Compound, Symmetry, Theory, Arithmetic mean of the Voigt and Reuss shear moduli [GPa], Young's modulus E in the Hill approximation [GPa], max. Γ phonon freq. (computed cell) [cm^-1], "E_mix (ref. ScAgSe2 and ScLiSe2, both P-421m) [meV per atom]", Isotropic Poisson ratio (VRH), "Speed of sound (longitudinal, polycrystalline) [km/s]"
Sc4LiAg3Se8, "I-4, No. 82", PET-OMat-S (machine-learned potential), 27.79, 71.54, 349.7, -0.372, 0.287, 4.144